At the r2SCAN with spin–orbit coupling level, holes in marcasite-type RuAs2 (space group Pnnm) (remark: The undoped crystal's own electrons and holes change the coefficient by 10 μV/K or more up to 10¹⁸ per cm³ at 600 K and up to 10²⁰ at 900 K, and the second set's often at heavier doping and lower temperature too. Those values hang on the gap, and on giving electrons and holes the same relaxation time. r2SCAN usually makes a gap too narrow. HSE06 gives these bands a gap of 0.97 eV) shows a Seebeck coefficient at 900 K and a carrier concentration of 1e+18 cm⁻³ of 46 μV/K, a Seebeck coefficient at 900 K and a carrier concentration of 1e+19 cm⁻³ of 246 μV/K, a Seebeck coefficient at 900 K and a carrier concentration of 1e+20 cm⁻³ of 390 μV/K and a Seebeck coefficient at 900 K and a carrier concentration of 1e+21 cm⁻³ of 217 μV/K.